DFT results

AlMoB MAB phase
functional: r²SCAN+SOC
remark: The undoped crystal's own electrons and holes change the coefficient by 10 μV/K or more up to 10²¹ per cm³ at 300 K, up to 10²¹ at 600 K and up to 10²¹ at 900 K, and the second set's often at heavier doping and lower temperature too. Those values, of which some even have their sign reversed, hang on the overlap, and on giving electrons and holes the same relaxation time. r2SCAN can close a real gap. HSE06 gives these bands no gap
intrinsic σ/τ along c at room temperature: 170 ×10¹⁸ per Ω m s
intrinsic σ/τ along c at 600 K: 170 ×10¹⁸ per Ω m s
intrinsic σ/τ along c at 900 K: 180 ×10¹⁸ per Ω m s

pyrite-type NiAs2 in Pa-3
functional: HSE06+SOC
300 K conductivity-to-relaxation-time ratio (undoped): 120 ×10¹⁸ per Ω m s
600 K conductivity-to-relaxation-time ratio (undoped): 130 ×10¹⁸ per Ω m s
900 K conductivity-to-relaxation-time ratio (undoped): 140 ×10¹⁸ per Ω m s

Sn₂Al₂Sr₃ in Immm
functional: r²SCAN+SOC
remark: The undoped crystal's own electrons and holes change the coefficient by 10 μV/K or more up to 10²¹ per cm³ at 300 K, up to 10²¹ at 600 K and up to 10²¹ at 900 K, and the second set's often at heavier doping and lower temperature too. Those values, of which some even have their sign reversed, hang on the overlap, and on giving electrons and holes the same relaxation time. r2SCAN can close a real gap. HSE06 gives these bands no gap
intrinsic σ/τ along c at room temperature: 17 ×10¹⁸ per Ω m s
intrinsic σ/τ along c at 600 K: 16 ×10¹⁸ per Ω m s
intrinsic σ/τ along c at 900 K: 16 ×10¹⁸ per Ω m s

NbGa3 in I4/mmm
functional: r²SCAN+SOC
remark: The undoped crystal's own electrons and holes change the coefficient by 10 μV/K or more up to 10²¹ per cm³ at 300 K, up to 10²¹ at 600 K and up to 10²¹ at 900 K, and the second set's often at heavier doping and lower temperature too. Those values, of which some even have their sign reversed, hang on the overlap, and on giving electrons and holes the same relaxation time. HSE06 gives these bands no gap
relaxation-time-normalized electrical conductivity of the undoped crystal parallel to the a axis at room temperature: 82 ×10¹⁸ per Ω m s
relaxation-time-normalized electrical conductivity of the undoped crystal parallel to the a axis at 600 K: 83 ×10¹⁸ per Ω m s
relaxation-time-normalized electrical conductivity of the undoped crystal parallel to the a axis at 900 K: 85 ×10¹⁸ per Ω m s
intrinsic σ/τ along c at room temperature: 82 ×10¹⁸ per Ω m s
intrinsic σ/τ along c at 600 K: 90 ×10¹⁸ per Ω m s
intrinsic σ/τ along c at 900 K: 100 ×10¹⁸ per Ω m s

Sn₂Ru₃Nb₂ in R3m
functional: r²SCAN+SOC
remark: The undoped crystal's own electrons and holes change the coefficient by 10 μV/K or more up to 10¹⁸ per cm³ at 300 K, up to 10¹⁹ at 600 K and up to 10²⁰ at 900 K, and the second set's often at heavier doping and lower temperature too. Those values, of which some even have their sign reversed, hang on the gap, and on giving electrons and holes the same relaxation time. HSE06 gives these bands a gap of 0.69 eV
300 K conductivity-to-relaxation-time ratio (undoped): 0.017 ×10¹⁸ per Ω m s
600 K conductivity-to-relaxation-time ratio (undoped): 0.66 ×10¹⁸ per Ω m s
900 K conductivity-to-relaxation-time ratio (undoped): 2.7 ×10¹⁸ per Ω m s

Sc₂Te₃ in P2₁/m
functional: r²SCAN+SOC
remark: The undoped crystal's own electrons and holes change the coefficient by 10 μV/K or more up to 10¹⁸ per cm³ at 300 K, up to 10¹⁹ at 600 K and up to 10²⁰ at 900 K, and the second set's often at heavier doping and lower temperature too. Those values hang on the gap, and on giving electrons and holes the same relaxation time. r2SCAN usually makes a gap too narrow. HSE06 gives these bands a gap of 0.56 eV
300 K conductivity-to-relaxation-time ratio (undoped): 0.032 ×10¹⁸ per Ω m s
600 K conductivity-to-relaxation-time ratio (undoped): 0.78 ×10¹⁸ per Ω m s
900 K conductivity-to-relaxation-time ratio (undoped): 2.9 ×10¹⁸ per Ω m s

Sn₂ZnBeAs₄ in I-42m
functional: HSE06+SOC
relaxation-time-normalized electrical conductivity of the undoped crystal parallel to the a axis at 600 K: 0.0024 ×10¹⁸ per Ω m s
relaxation-time-normalized electrical conductivity of the undoped crystal parallel to the a axis at 900 K: 0.056 ×10¹⁸ per Ω m s
intrinsic σ/τ along c at 600 K: 0.0021 ×10¹⁸ per Ω m s
intrinsic σ/τ along c at 900 K: 0.049 ×10¹⁸ per Ω m s

PdZnTeO₆ in P-31c
functional: r²SCAN+SOC
relaxation-time-normalized electrical conductivity of the undoped crystal parallel to the a axis at 900 K: 0.00019 ×10¹⁸ per Ω m s

TlSe-type InGaTe2 in I4/mcm
functional: HSE06+SOC
relaxation-time-normalized electrical conductivity of the undoped crystal parallel to the a axis at room temperature: 1.3 ×10¹⁸ per Ω m s
relaxation-time-normalized electrical conductivity of the undoped crystal parallel to the a axis at 600 K: 4.3 ×10¹⁸ per Ω m s
relaxation-time-normalized electrical conductivity of the undoped crystal parallel to the a axis at 900 K: 8.1 ×10¹⁸ per Ω m s
intrinsic σ/τ along c at room temperature: 0.40 ×10¹⁸ per Ω m s
intrinsic σ/τ along c at 600 K: 1.4 ×10¹⁸ per Ω m s
intrinsic σ/τ along c at 900 K: 3.4 ×10¹⁸ per Ω m s

Cu2WSe4 in I-42m
functional: HSE06+SOC
900 K conductivity-to-relaxation-time ratio (undoped): 9.4e-05 ×10¹⁸ per Ω m s

NbScS₄ in C2/m
functional: HSE06+SOC
conductivity-to-relaxation-time ratio (undoped, most conductive direction, 300 K): 0.0073 ×10¹⁸ per Ω m s
conductivity-to-relaxation-time ratio (undoped, most conductive direction, 600 K): 0.55 ×10¹⁸ per Ω m s
conductivity-to-relaxation-time ratio (undoped, most conductive direction, 900 K): 3.1 ×10¹⁸ per Ω m s
electrical conductivity divided by relaxation time (undoped, second-best conducting axis, 300 K): 0.0052 ×10¹⁸ per Ω m s
electrical conductivity divided by relaxation time (undoped, second-best conducting axis, 600 K): 0.32 ×10¹⁸ per Ω m s
electrical conductivity divided by relaxation time (undoped, second-best conducting axis, 900 K): 1.5 ×10¹⁸ per Ω m s

SnBeCu₂Te₄ in I-4
functional: HSE06+SOC
300 K conductivity-to-relaxation-time ratio (undoped): 1.9e-05 ×10¹⁸ per Ω m s
600 K conductivity-to-relaxation-time ratio (undoped): 0.016 ×10¹⁸ per Ω m s
900 K conductivity-to-relaxation-time ratio (undoped): 0.20 ×10¹⁸ per Ω m s

Ba₂NCl in R-3m
functional: r²SCAN+SOC
remark: The undoped crystal's own electrons and holes change the coefficient by 10 μV/K or more up to 10¹⁸ per cm³ at 900 K, and the second set's often at heavier doping and lower temperature too. Those values hang on the gap, and on giving electrons and holes the same relaxation time. r2SCAN usually makes a gap too narrow. HSE06 gives these bands a gap of 1.88 eV
600 K conductivity-to-relaxation-time ratio (undoped): 0.00018 ×10¹⁸ per Ω m s
900 K conductivity-to-relaxation-time ratio (undoped): 0.015 ×10¹⁸ per Ω m s

Bi₂ZnBa in I4/mmm
functional: HSE06+SOC
relaxation-time-normalized electrical conductivity of the undoped crystal parallel to the a axis at room temperature: 110 ×10¹⁸ per Ω m s
relaxation-time-normalized electrical conductivity of the undoped crystal parallel to the a axis at 600 K: 140 ×10¹⁸ per Ω m s
relaxation-time-normalized electrical conductivity of the undoped crystal parallel to the a axis at 900 K: 170 ×10¹⁸ per Ω m s
intrinsic σ/τ along c at room temperature: 11 ×10¹⁸ per Ω m s
intrinsic σ/τ along c at 600 K: 11 ×10¹⁸ per Ω m s
intrinsic σ/τ along c at 900 K: 11 ×10¹⁸ per Ω m s

InAgSeS in Cc
functional: r²SCAN+SOC
remark: The undoped crystal's own electrons and holes change the coefficient by 10 μV/K or more up to 10¹⁹ per cm³ at 900 K, and the second set's often at heavier doping and lower temperature too. Those values, of which some even have their sign reversed, hang on the gap, and on giving electrons and holes the same relaxation time. r2SCAN usually makes a gap too narrow. HSE06 gives these bands a gap of 1.22 eV
conductivity-to-relaxation-time ratio (undoped, most conductive direction, 600 K): 0.0079 ×10¹⁸ per Ω m s
conductivity-to-relaxation-time ratio (undoped, most conductive direction, 900 K): 0.13 ×10¹⁸ per Ω m s
electrical conductivity divided by relaxation time (undoped, second-best conducting axis, 600 K): 0.0071 ×10¹⁸ per Ω m s
electrical conductivity divided by relaxation time (undoped, second-best conducting axis, 900 K): 0.12 ×10¹⁸ per Ω m s
undoped electrical conductivity over relaxation time along the third principal axis at 600 K: 0.0063 ×10¹⁸ per Ω m s
undoped electrical conductivity over relaxation time along the third principal axis at 900 K: 0.10 ×10¹⁸ per Ω m s

PtS in P4₂/m
functional: r²SCAN+SOC
remark: The undoped crystal's own electrons and holes change the coefficient by 10 μV/K or more up to 10¹⁹ per cm³ at 600 K and up to 10²⁰ at 900 K, and the second set's often at heavier doping and lower temperature too. Those values, of which some even have their sign reversed, hang on the gap, and on giving electrons and holes the same relaxation time. r2SCAN usually makes a gap too narrow. HSE06 gives these bands a gap of 1.19 eV
300 K conductivity-to-relaxation-time ratio (undoped): 0.0011 ×10¹⁸ per Ω m s
600 K conductivity-to-relaxation-time ratio (undoped): 0.19 ×10¹⁸ per Ω m s
900 K conductivity-to-relaxation-time ratio (undoped): 1.3 ×10¹⁸ per Ω m s

stibnite Sb2S3 in Pnma
functional: HSE06+SOC
900 K conductivity-to-relaxation-time ratio (undoped): 0.00017 ×10¹⁸ per Ω m s

CdHg₃Se₄ in Pmn2₁
functional: r²SCAN+SOC
remark: The undoped crystal's own electrons and holes change the coefficient by 10 μV/K or more up to 10¹⁹ per cm³ at 300 K, up to 10²⁰ at 600 K and up to 10²⁰ at 900 K, and the second set's often at heavier doping and lower temperature too. Those values, of which some even have their sign reversed, hang on the gap, and on giving electrons and holes the same relaxation time. r2SCAN can close a real gap. HSE06 gives these bands a gap of 0.21 eV
intrinsic σ/τ along c at room temperature: 0.54 ×10¹⁸ per Ω m s
intrinsic σ/τ along c at 600 K: 1.6 ×10¹⁸ per Ω m s
intrinsic σ/τ along c at 900 K: 2.9 ×10¹⁸ per Ω m s